Calculated properties

La2SbO (space group P4/nmm) | r2SCAN+rVV10 | minimum La–O interatomic distance 2.40 Å | minimum La–Sb interatomic distance 3.35 Å
RhMn4Nb (space group F-43m, #216) | r2SCAN | average manganese spin moment with its induced spin polarisation included 3.01 μB
ScAgSeS (space group R3m, #160) | r2SCAN | pressure coefficient of the band gap dE_g/dP -40.7 meV/GPa | calculated ∂Eg/∂(ln V) 2.77 eV | calculated dE_g^dir/d ln V 0.52 eV | modulus of hydrostatic compression 68.1 GPa
Pd2LaSi2 (space group I4/mmm, #139) | r2SCAN | N(EF) 0.46 per eV per atom
Cr6LaS8 (space group R-3, #148) | r2SCAN | Pugh's ratio B/G 1.76 | speed of longitudinal sound waves 5.28 km/s | speed of sound (transverse waves) 3.00 km/s | average sound velocity 3.34 km/s | TD 375 K | amorphous limit of the lattice thermal conductivity 0.90 W/(m K)
NaCuZrS3 (space group Cmcm), holes | r2SCAN+SOC (remark: The undoped crystal's own electrons and holes change the coefficient by 10 μV/K or more up to 10¹⁸ per cm³ at 600 K and up to 10¹⁹ at 900 K, and the second set's often at heavier doping and lower temperature too. Those values hang on the gap, and on giving electrons and holes the same relaxation time. r2SCAN usually makes a gap too narrow. HSE06 gives these bands a gap of 1.40 eV) | thermopower at 600 K for a doping level of 1e+18 cm⁻³ 602 μV/K | thermopower at 600 K for a doping level of 1e+19 cm⁻³ 415 μV/K | thermopower at 600 K for a doping level of 1e+20 cm⁻³ 218 μV/K | thermopower at 600 K for a doping level of 1e+21 cm⁻³ 67 μV/K
monolayer PbFI stacked on monolayer MoSi2N4 | r2SCAN+rVV10 | interlayer adhesion energy 14.1 meV/Å² | d_int 3.53 Å | interface dipole Δ 0.0435 eV
Ge3C (space group R3m, #160), under uniaxial strain of -2.25% in the [11-20] direction | PBEsol | cell volume per atom 16.9 Å³ per atom
GaSiTe3 (space group P-31m, #162) | r2SCAN+rVV10 | rms displacement of Ga along c at 298 K 0.191 Å | r.m.s. amplitude of thermal vibration of Ga transverse to the c-axis at T = 298 K 0.124 Å | rms displacement of Si along c at 298 K 0.160 Å | r.m.s. amplitude of thermal vibration of Si transverse to the c-axis at T = 298 K 0.098 Å | rms displacement of Te along c at 298 K 0.161 Å | r.m.s. amplitude of thermal vibration of Te transverse to the c-axis at T = 298 K 0.108 Å
C10H8AgClN2 (space group C2/c, #15), electrons as charge carriers | r2SCAN+SOC (remark: The undoped crystal's own electrons and holes change the coefficient by 10 μV/K or more up to 10¹⁸ per cm³ at 900 K, and the second set's often at heavier doping and lower temperature too. Those values hang on the gap, and on giving electrons and holes the same relaxation time. r2SCAN usually makes a gap too narrow. HSE06 gives these bands a gap of 2.67 eV; The electrons are so heavy that they may hop rather than move in bands, which the calculation assumes) | maximum PF/τ at 300 K 5.0 ×10¹⁰ W/(m K² s) | maximum PF/τ at 600 K 5.2 ×10¹⁰ W/(m K² s) | maximum PF/τ at 900 K 4.5 ×10¹⁰ W/(m K² s)
C18H6Ag2N14 (space group P21/c) | r2SCAN+rVV10 | density ρ 2.23 g/cm³
filled skutterudite Fe4CeSb12 | r2SCAN | heat of formation -0.12 eV/atom